TaNbN₂ (space group Amm2) by MACE-MPA-0 (machine-learned potential) → volume of the unit cell 86.67 Å³, number of atoms in the cell 8
SbAsO₄ (space group P2₁/m) by r2SCAN+rVV10 → volume of the unit cell (12 atoms) 175.2 Å³
Pt₄Ag (space group P1̄) by DFT-PBEsol → volume of the unit cell (5 atoms) 76.32 Å³
CrMoN₂ (space group Pmm2) by DFT-PBE → volume of the unit cell 36.79 Å³, number of formula units Z 1
Ti₄BN₃ (space group Pm3̄m) by DFT-HSE06 → volume of the unit cell 77.61 Å³, number of atoms in the cell 8
Sc₄Zr₂ZnGaC₂ (space group I4/mmm) by HSE03 → volume of the unit cell 359.0 Å³, number of atoms in the cell 20
ZrHfSe₄ (space group P4̄m2) by CHGNet 0.3.0+D3(BJ) (machine-learned potential) → volume of the unit cell 136.6 Å³, number of formula units Z 1
TlCdInI₃Br₃ (space group P1) by DFT (LDA) (remark: doubtful: it relaxed to a cell whose proportions differ from the given one's by over 8%) → volume of the unit cell 293.3 Å³, number of formula units Z 1, volume per atom 32.59 Å³
TlCu3Se2 (space group C2/m) by DFT-r2SCAN → volume of the unit cell (Z = 4) 472.1 Å³, volume per atom 19.67 Å³
BaCu₂As₂ (space group I4/mmm) by DFT-r2SCAN → volume of the unit cell 208.1 Å³, number of atoms in the cell 10
LiCa₃OsO₆ (space group R3̄c) by MS2 → volume of the unit cell (hexagonal axes, Z = 6) 792.0 Å³
Na₄Ba₃Bi₄ (space group Immm) by r2SCAN+rVV10 → volume of the unit cell 753.7 Å³, number of formula units Z 2